Li3InV2O8 (space group R3, no. 146) / DFT-r2SCAN / conventional cell volume (hexagonal axes, Z = 9) 1630 Å³
Ti3Co2PtSi3 (space group Cm, no. 8) / DFT-r2SCAN / unit cell volume (18 atoms) 265.4 Å³
NaGeVO4 (space group Pnma, no. 62) / r2SCAN+U / unit cell volume (28 atoms) 351.1 Å³ / volume per atom 12.54 Å³
Ba2SrCaSe4 (space group Cmmm, no. 65) / SCAN+rVV10 / conventional cell volume 520.1 Å³ / number of formula units Z 2
HfNi4Sn (space group F-43m, no. 216) / PET-OMAD-S (machine-learned potential) / cell volume V (Z = 4) 316.8 Å³
ScHf3N4 (space group Pm-3m, no. 221) / DFT-r2SCAN / unit cell volume 91.76 Å³ / number of atoms in the cell 8
VTaSi2 (space group Pmmm, no. 47) / DFT-PBE / unit cell volume 57.73 Å³ / number of atoms in the cell 4
K3Ag3Sb2 (space group R-3m) / MS2 / unit cell volume (hexagonal axes, Z = 3) 737.0 Å³